Crystal; Space group; Functional; Result
tetragonal NiRhAl₂; P4/mmm; SevenNet-0 (machine-learned potential); unit-cell volume (Z = 1) 51.80 Å³
rhombohedral CaCr₃(BO₃)₄; R32; r2SCAN+U; "unit-cell volume (hexagonal axes) 576.0 Å³; number of formula units Z 3; volume per atom 9.600 Å³"